DFT results

K3SbO3 [I-43m] was studied in PBEsol, where its unit-cell volume equals 1188 Å³ and its number of atoms in the cell equals 56.

Within optB86b-vdW, ZrPd2Zn [P63/mmc] is found to have a unit-cell volume of 135.5 Å³ and a number of formula units Z of 2.

Within LDA, α-germanium(II) telluride [R3m] is found to have a unit-cell volume (hexagonal axes, 6 atoms) of 153.2 Å³.

Within r²SCAN, α-gallium mononitride is found to have a unit-cell volume (Z = 2) of 45.74 Å³ and a volume per atom of 11.44 Å³.